Calculated properties

CaO6RuZn3 (space group R-3c, No. 167) / PBEsol (remark: another spin order may be lower) / net magnetic moment: 2.00 μB per formula unit
ZnNiBO4 (space group Pnma) / r²SCAN+U (remark: the magnetic order is undecided) / total magnetic moment: 1.00 μB per formula unit
Ba2O5W (space group Pnma, No. 62) / HSE06 / total spin moment per formula unit: 0.00 μB
LaMn2Sb2 (space group P-3m1) / r2SCAN / magnetic moment: 0.00 μB/formula unit
Ni12HgAl3 (space group P4/mmm) / LDA (remark: another spin order may be lower) / total magnetic moment: 2.11 μB/formula unit
Cu3TiZn (space group Pnma, No. 62) / r2SCAN / total magnetic moment: 0.00 μB per formula unit
Cr3MnV6 (space group P21/m, No. 11) / r2SCAN / total magnetic moment: 0.00 μB/formula unit
Mg4PdRh (space group I422, No. 97) / r2SCAN / total spin moment per formula unit: 0.00 μB
C14 Fe2Sc / PBEsol / magnetic moment: 2.42 μB per formula unit
Ra3CoScO6 (space group Pc) / r2SCAN / net moment per formula unit: 0.00 μB
In11Mo12O48Sb (space group C2/m, No. 12) / r²SCAN+U (remark: the magnetic order is undecided) / net magnetic moment: 2.00 μB/formula unit
CrF24In7Si4 (space group P-43m, No. 215) / PBE0 (remark: the magnetic order is undecided) / net magnetic moment: 5.00 μB per formula unit
AgAuBr2 (space group C2/m, No. 12) / HSEsol / total magnetic moment: 0.00 μB/formula unit
MnO2Te2U2 (space group P-4m2, No. 115) / r²SCAN+rVV10 / magnetic moment: 0.00 μB per formula unit
Mn2NaO4 (space group P2/m, No. 10) / r²SCAN+U (remark: the magnetic order is undecided) / total spin moment: 7.0 μB/formula unit
NiSeSi (space group Pca21, No. 29) / r²SCAN+rVV10 / total spin moment: 0.00 μB/formula unit